At the r²SCAN+rVV10 level, TbRbSe$_2$ in R$\bar{3}$m (at 600 K) shows a κ$_L$ of 1.6 W/m·K, a phonon thermal conductivity of the isotopically pure crystal of 1.6 W/m·K, a lattice thermal conductivity including grain-boundary scattering (100 nm grains) of 1.4 W/m·K, a phononic thermal diffusivity of 1.2 mm²/s, a volumetric heat capacity at constant volume of 1.36 MJ/(m³ K) and a heat-capacity-weighted anharmonic linewidth-to-frequency ratio in percent of 2.9.
According to r²SCAN, RuNiHf$_2$Sb$_2$ in I$\bar{4}$2d (at 600 K) has a κ$_L$ of 5.7 W/m·K, a phonon thermal conductivity of the isotopically pure crystal of 5.7 W/m·K, a lattice thermal conductivity including grain-boundary scattering (100 nm grains) of 3.9 W/m·K, a phononic thermal diffusivity of 2.7 mm²/s, a volumetric heat capacity at constant volume of 2.08 MJ/(m³ K) and a heat-capacity-weighted anharmonic linewidth-to-frequency ratio in percent of 1.2.
According to r²SCAN+rVV10, cristobalite-like GeSe$_2$ in I$\bar{4}$2d (at 300 K) has a κ$_L$ of 3.6 W/m·K, a phonon thermal conductivity of the isotopically pure crystal of 3.7 W/m·K, a lattice thermal conductivity including grain-boundary scattering (100 nm grains) of 2.6 W/m·K, a phononic thermal diffusivity of 2.5 mm²/s, a volumetric heat capacity at constant volume of 1.44 MJ/(m³ K) and a heat-capacity-weighted anharmonic linewidth-to-frequency ratio in percent of 0.89.
At the r²SCAN level, Ca$_2$SiF$_8$ in C2/m (at 600 K) shows a κ$_L$ of 2.1 W/m·K, a phonon thermal conductivity of the isotopically pure crystal of 2.1 W/m·K, a lattice thermal conductivity including grain-boundary scattering (100 nm grains) of 2.0 W/m·K, a phononic thermal diffusivity of 0.67 mm²/s, a volumetric heat capacity at constant volume of 3.16 MJ/(m³ K) and a heat-capacity-weighted anharmonic linewidth-to-frequency ratio in percent of 7.6.
According to r²SCAN+U+rVV10, TiCrIn$_2$F$_8$ in P$\bar{1}$ (at 300 K) has a κ$_L$ of 1.5 W/m·K, a phonon thermal conductivity of the isotopically pure crystal of 1.5 W/m·K, a lattice thermal conductivity including grain-boundary scattering (100 nm grains) of 1.4 W/m·K, a phononic thermal diffusivity of 0.59 mm²/s, a volumetric heat capacity at constant volume of 2.49 MJ/(m³ K) and a heat-capacity-weighted anharmonic linewidth-to-frequency ratio in percent of 6.3.
At the r²SCAN level, Rb$_6$Si$_2$O$_7$ in P2$_1$/c (at 300 K) shows a κ$_L$,b of 0.73 W/m·K and a κ$_{lat}$ (c axis) of 0.67 W/m·K.
At the r²SCAN+rVV10 level, Bi$_2$Ca$_4$Te in I$\bar{4}$2d (at 300 K) shows an a-axis phonon thermal conductivity κ$_{ph}$ of 1.4 W/m·K, a κ$_L$,b of 1.4 W/m·K and a κ$_{lat}$ (c axis) of 1.4 W/m·K.
Experiment gives CdGeP2 (I-42d) a thermal conductivity of 11 W/(m K) (298 K) and a thermal conductivity of 0.11 W/(cm K) (polycrystal, 298.2 K, n-type, stoichiometric). According to r²SCAN, chalcopyrite CdGeP$_2$ in I$\bar{4}$2d (at 300 K) has an a-axis phonon thermal conductivity κ$_{ph}$ of 14 W/m·K, a κ$_L$,b of 14 W/m·K and a κ$_{lat}$ (c axis) of 14 W/m·K.
At the r²SCAN+U level, MnHoO$_3$ in Pnma (at 600 K) shows an a-axis phonon thermal conductivity κ$_{ph}$ of 2.5 W/m·K, a κ$_L$,b of 3.3 W/m·K and a κ$_{lat}$ (c axis) of 2.8 W/m·K.
According to r²SCAN+U, LiCrP2O7 in P21 (at 600 K) has an a-axis phonon thermal conductivity κ$_{ph}$ of 3.3 W/m·K, a κ$_L$,b of 2.8 W/m·K and a κ$_{lat}$ (c axis) of 2.8 W/m·K.
At the r²SCAN level, Co3C in Pnma (at 300 K) (remark: metallic, and in good metals electrons carry most of the heat; the lattice part leaves out scattering by electrons, so may be too high) shows a κ$_L$ of 4.3 W/m·K, a phonon thermal conductivity of the isotopically pure crystal of 4.3 W/m·K, a lattice thermal conductivity including grain-boundary scattering (100 nm grains) of 3.5 W/m·K, a phononic thermal diffusivity of 1.1 mm²/s, a volumetric heat capacity at constant volume of 3.91 MJ/(m³ K) and a heat-capacity-weighted anharmonic linewidth-to-frequency ratio in percent of 3.3.
At the r²SCAN+rVV10 level, AlCd$_2$AgTe$_4$ in I$\bar{4}$2m (at 300 K) shows a κ$_L$ of 2.1 W/m·K, a phonon thermal conductivity of the isotopically pure crystal of 2.1 W/m·K, a lattice thermal conductivity including grain-boundary scattering (100 nm grains) of 1.1 W/m·K, a phononic thermal diffusivity of 1.7 mm²/s, a volumetric heat capacity at constant volume of 1.23 MJ/(m³ K) and a heat-capacity-weighted anharmonic linewidth-to-frequency ratio in percent of 2.7.
At the r²SCAN level, Na2SnTeO6 in P21/c (at 600 K) shows a κ$_L$ of 3.2 W/m·K, a phonon thermal conductivity of the isotopically pure crystal of 3.2 W/m·K, a lattice thermal conductivity including grain-boundary scattering (100 nm grains) of 2.8 W/m·K, a phononic thermal diffusivity of 0.96 mm²/s, a volumetric heat capacity at constant volume of 3.37 MJ/(m³ K) and a heat-capacity-weighted anharmonic linewidth-to-frequency ratio in percent of 4.5.
Measurements on InP (zincblende, F-43m) find a thermal conductivity of 70 W/(m K) (298 K). According to r²SCAN+rVV10, wurtzite InP in P63mc (at 300 K) has an a-axis phonon thermal conductivity κ$_{ph}$ of 58 W/m·K, a κ$_L$,b of 58 W/m·K and a κ$_{lat}$ (c axis) of 58 W/m·K.
At the r²SCAN level, AuBiO$_3$ in Pbcm (at 300 K) shows an a-axis phonon thermal conductivity κ$_{ph}$ of 0.92 W/m·K, a κ$_L$,b of 1.5 W/m·K and a κ$_{lat}$ (c axis) of 2.5 W/m·K.
At the r²SCAN+U level, LaVP$_2$O$_8$ in C2 (at 300 K) shows an a-axis phonon thermal conductivity κ$_{ph}$ of 2.6 W/m·K, a κ$_L$,b of 3.8 W/m·K and a κ$_{lat}$ (c axis) of 2.6 W/m·K.